First-principles data

Formula; Space group; Theory; Result
PdWTi2; P4/mmm; r2SCAN; "volume of the unit cell (Z = 1) 62.84 Å³; volume per atom 15.71 Å³"
SnPb2HgS4; C2/m; LDA; volume of the unit cell (16 atoms) 368.7 Å³
MoSnS2Se2; P3m1; rVV10; "volume of the unit cell 273.0 Å³; number of atoms in the cell 12"
TaTlKCsSe4; I222; r2SCAN; volume of the unit cell (Z = 2) 562.7 Å³